Task: estimate the DFT (r2SCAN) result for InY2CaO (P4/mmm).
Answer: electrons per atom (filled shells, Y 4d) 2.0, band centre from the Fermi level (filled shells, Y 4d) -2.39 eV, electrons per atom (filled shells, In 5s) 1.2, band centre from the Fermi level (filled shells, In 5s) -6.06 eV, electrons per atom (filled shells, In 5p) 2.9 and band centre from the Fermi level (filled shells, In 5p) -1.97 eV

Q: What does DFT (r2SCAN) give for Ni4V5P4 (I4/m)?
A: The electrons per atom (filled shells, V 3d) is 4.1, the band centre from the Fermi level (filled shells, V 3d) is -2.26 eV, the electrons per atom (filled shells, Ni 3d) is 8.8, the band centre from the Fermi level (filled shells, Ni 3d) is -2.50 eV, the electrons per atom (filled shells, P 3p) is 3.8 and the band centre from the Fermi level (filled shells, P 3p) is -5.55 eV.

Task: estimate the DFT (r2SCAN) result for YCo2AsN (Cmcm).
Answer: electrons per atom (filled shells, Y 4d) 1.8, band centre from the Fermi level (filled shells, Y 4d) -3.37 eV, electrons per atom (filled shells, Co 3d) 7.8, band centre from the Fermi level (filled shells, Co 3d) -2.32 eV, electrons per atom (filled shells, As 4s) 1.5 and band centre from the Fermi level (filled shells, As 4s) -12.71 eV

Task: estimate the DFT (r2SCAN) result for BiAlAu6 (P4/mmm).
Answer: electrons per atom (filled shells, Bi 6p) 3.2 and band centre from the Fermi level (filled shells, Bi 6p) -3.27 eV

Q: What does DFT (r2SCAN) give for Ti2Pr2O5S2 (I4/mmm)?
A: The electrons per atom (filled shells, S 3p) is 4.7 and the band centre from the valence band top (filled shells, S 3p) is -1.58 eV.

Q: What does r2SCAN+rVV10 give for Ba6TlTe2I3 (C2/m)?
A: The electrons per atom (filled shells, Tl 6s) is 1.7, the band centre from the Fermi level (filled shells, Tl 6s) is -5.82 eV, the electrons per atom (filled shells, Tl 6p) is 4.0, the band centre from the Fermi level (filled shells, Tl 6p) is -0.18 eV, the electrons per atom (filled shells, Ba 5p) is 6.0 and the band centre from the Fermi level (filled shells, Ba 5p) is -14.56 eV.

Task: estimate the DFT (r2SCAN) result for Cs2C3HO3N3·2H2O (Imm2).
Answer: electrons per atom (filled shells, Cs 5p) 6.0, band centre from the valence band top (filled shells, Cs 5p) -6.09 eV, electrons per atom (filled shells, C 2p) 1.8, band centre from the valence band top (filled shells, C 2p) -5.97 eV, electrons per atom (filled shells, O 2p) 4.9 and band centre from the valence band top (filled shells, O 2p) -2.79 eV

Q: What does DFT (r2SCAN) give for Zr5CAs3 (P63/mcm)?
A: The electrons per atom (filled shells, As 4p) is 3.7 and the band centre from the Fermi level (filled shells, As 4p) is -4.29 eV.

Q: What does DFT (r2SCAN) give for Ga3Pr5 (P4/ncc)?
A: The electrons per atom (filled shells, Pr 5d) is 2.1, the band centre from the Fermi level (filled shells, Pr 5d) is -1.28 eV, the electrons per atom (filled shells, Ga 4s) is 1.2, the band centre from the Fermi level (filled shells, Ga 4s) is -5.90 eV, the electrons per atom (filled shells, Ga 4p) is 2.3 and the band centre from the Fermi level (filled shells, Ga 4p) is -1.33 eV.

Task: estimate the r2SCAN+rVV10 result for RbSnSbI6 (P312).
Answer: electrons per atom (filled shells, Rb 4p) 6.0, band centre from the valence band top (filled shells, Rb 4p) -10.45 eV, electrons per atom (filled shells, Sn 5s) 2.0, band centre from the valence band top (filled shells, Sn 5s) -5.06 eV, electrons per atom (filled shells, Sn 5p) 1.7 and electrons per atom (filled shells, Sb 5s) 2.0

Q: What does DFT (r2SCAN) give for OsZnCa2O6 (P21/c)?
A: The electrons per atom (filled shells, Zn 3d) is 9.9, the band centre from the Fermi level (filled shells, Zn 3d) is -5.50 eV, the electrons per atom (filled shells, Os 5d) is 5.1, the band centre from the Fermi level (filled shells, Os 5d) is -5.32 eV, the electrons per atom (filled shells, O 2p) is 5.1 and the band centre from the Fermi level (filled shells, O 2p) is -3.65 eV.

Q: What does DFT (r2SCAN) give for V6InSi (Pm-3)?
A: The electrons per atom (filled shells, Si 3p) is 3.2 and the band centre from the Fermi level (filled shells, Si 3p) is -3.50 eV.

Q: What does DFT (r2SCAN) give for HfMg (P-3m1)?
A: The electrons per atom (filled shells, Hf 5d) is 3.2 and the band centre from the Fermi level (filled shells, Hf 5d) is -1.65 eV.

Q: What does DFT (r2SCAN) give for celsian-type Al2BaGe2O8?
A: The electrons per atom (filled shells, Ge 4p) is 1.0, the band centre from the valence band top (filled shells, Ge 4p) is -3.55 eV, the electrons per atom (filled shells, O 2p) is 5.2 and the band centre from the valence band top (filled shells, O 2p) is -1.81 eV.

Task: estimate the r2SCAN+rVV10 result for HfMgNa2Te4 (P2/m).
Answer: electrons per atom (filled shells, Hf 5d) 2.7, electrons per atom (filled shells, Te 5s) 1.8, band centre from the valence band top (filled shells, Te 5s) -10.70 eV, electrons per atom (filled shells, Te 5p) 4.9 and band centre from the valence band top (filled shells, Te 5p) -2.24 eV

Q: What does DFT (r2SCAN) give for GaAuCr4C2 (P-6m2)?
A: The electrons per atom (filled shells, Ga 4p) is 2.2, the band centre from the Fermi level (filled shells, Ga 4p) is -3.36 eV, the electrons per atom (filled shells, C 2p) is 3.3 and the band centre from the Fermi level (filled shells, C 2p) is -4.52 eV.